CaHoCuS3 in Cmcm was studied in DFT (r2SCAN), where its Vzz at the Ca nucleus equals -1.57 ×10²¹ V/m², its η of the EFG at Ca equals 0.78, its unsigned quadrupole coupling constant (QCC) of Ca equals 1.55 MHz, its highest Ca NQR frequency equals 0.311 MHz, its Vzz at the Cu nucleus equals 1.31 ×10²¹ V/m² and its η of the EFG at Cu equals 0.47.
C12H22CdCl2N4S2 in P-1 was studied in r2SCAN+rVV10, where its Vzz at the Cl nucleus equals 6.02 ×10²¹ V/m², its η of the EFG at Cl equals 0.69, its unsigned quadrupole coupling constant (QCC) of Cl equals 11.9 MHz and its highest Cl NQR frequency equals 6.40 MHz.
ScMn2Si2 in I4/mmm was studied in DFT (r2SCAN), where its Vzz at the Sc nucleus equals -1.81 ×10²¹ V/m², its η of the EFG at Sc equals 0.00, its unsigned quadrupole coupling constant (QCC) of Sc equals 9.61 MHz, its highest Sc NQR frequency equals 2.06 MHz, its Vzz at the Mn nucleus equals 2.27 ×10²¹ V/m² and its η of the EFG at Mn equals 0.00.
Within r2SCAN+rVV10, As3Se2 in R-3m is found to have a Vzz at the Se nucleus of 5.78 ×10²¹ V/m² and a η of the EFG at Se of 0.00.
PtAs2 in Pnnm was studied in DFT (r2SCAN), where its Vzz at the As nucleus equals 8.05 ×10²¹ V/m², its η of the EFG at As equals 0.41, its unsigned quadrupole coupling constant (QCC) of As equals 60.5 MHz and its highest As NQR frequency equals 31.1 MHz.
Within r2SCAN+U, Na2ScPuO6 in R-3 is found to have a Vzz at the Na nucleus of 1.15 ×10²¹ V/m², a η of the EFG at Na of 0.00, an unsigned quadrupole coupling constant (QCC) of Na of 2.89 MHz, a highest Na NQR frequency of 1.44 MHz, a Vzz at the Sc nucleus of 0.58 ×10²¹ V/m² and a η of the EFG at Sc of 0.01.
Within r2SCAN+rVV10, Ba4MgRh2Cu in P-6m2 is found to have a Vzz at the Mg nucleus of 2.10 ×10²¹ V/m², a η of the EFG at Mg of 0.00, an unsigned quadrupole coupling constant (QCC) of Mg of 10.1 MHz, a highest Mg NQR frequency of 3.03 MHz, a Vzz at the Cu nucleus of 5.29 ×10²¹ V/m² and a η of the EFG at Cu of 0.00.
Within DFT (r2SCAN), Mg2Rh3In3 in Immm is found to have a Vzz at the Mg nucleus of 0.86 ×10²¹ V/m², a η of the EFG at Mg of 0.07, an unsigned quadrupole coupling constant (QCC) of Mg of 4.16 MHz and a highest Mg NQR frequency of 1.25 MHz.